Computed values

[PET-OMat-S (machine-learned potential)] NiCrGe (P6₃/mmc) (remark: not the ground state): conventional cell volume (Z = 2) = 76.64 Å³, volume per atom = 12.77 Å³
[r2SCAN+rVV10] GeSeS (P21/c): unit cell volume = 1303 Å³, number of atoms in the cell = 48
[r2SCAN] Sr₃Sb₂O₃ (P6₃mc): unit cell volume (16 atoms) = 380.3 Å³
[r2SCAN] ordered TiGe₀.₅Si₀.₅ (Amm2): unit-cell volume = 139.8 Å³, number of atoms in the cell = 8, volume per atom = 17.47 Å³
[SevenNet-0 (machine-learned potential)] ordered Mg₀.₃₇₅Zn₀.₆₂₅O (Pm): unit cell volume = 197.5 Å³, number of atoms in the cell = 16
[PBE] Co2WMoO8 (P2): conventional cell volume = 131.7 Å³, number of formula units Z = 1
[r2SCAN] BaCd2Sn2 (I4/mmm): unit cell volume (Z = 2) = 294.7 Å³
[r2SCAN] MnRbBrCl₃ (R3): conventional cell volume (hexagonal axes, 54 atoms) = 1614 Å³
[r2SCAN+rVV10] CdNa₂Br₂Cl₂ (Cmmm): cell volume (Z = 2) = 360.1 Å³
[r2SCAN] Ti2Sn (Cmcm): cell volume V (12 atoms) = 223.2 Å³
[SevenNet-l3i5 (machine-learned potential)] Mo₄Ti₃Nb₂ (P3̄m1): unit-cell volume (Z = 1) = 150.3 Å³, volume per atom = 16.70 Å³
[r2SCANh] Fe₈Y₂₃SbO₄₈ (P1): conventional cell volume = 1062 Å³, number of atoms in the cell = 80